Computed values

compound, space group, case, theory, remark, result
CuPd3RhSc5, P4/nmm, -, r2SCAN, -, atomic volume 18 Å3/atom
BiIn2Ba, Cmcm, -, r2SCAN+rVV10, -, plasma energy ħω_p 4.56 eV; r.m.s. Fermi speed 8.51 ×10⁵ m/s; resistivity–mean free path product (ρλ) 21.1 ×10⁻¹⁶ Ω m²; lowest plasma frequency ωp 3.49 eV; maximum Drude plasma frequency 5.78 eV; electrical resistivity times electron mean free path (ρ·λ) for transport along the best axis 14.0 ×10⁻¹⁶ Ω m²
WO3, Pbcm, -, "MPB, on r2SCAN with the gap of HSE06", -, shortest anomalous-dispersion wavelength λ_min of a waveguide 770 nm
G-phase Ni16Ti6Si7, -, dilute Sc solute, r2SCAN, it replaces Ti; with a chemical potential of -1.59 eV for the replaced atom, solution enthalpy referenced to the pure solute element -1.75 eV